Simulation summary

CsInBiH in P3m1, -2% biaxial strain in the (0001) plane by sX-LDA → median photon energy hν for optical transitions 2.660 eV
Ga2Se2S in I41md by B3LYP → median photon energy hν for optical transitions 6.847 eV
SrAl2O4 in P21, -1.5% biaxial strain in the (010) plane, other dimensions held by r2SCAN → median photon energy hν for optical transitions 11.97 eV, energy relative to the unstrained structure 4.559 meV atom⁻¹, avg. in-plane stress (+ = tension) -3.256 GPa
KNaNb2O6 in P4mm, 1 + 1 superlattice by EV93 → median photon energy hν for optical transitions 5.618 eV
CoGaO3 in P63/mmc by HSE06+BSE → median photon energy hν for optical transitions 5.898 eV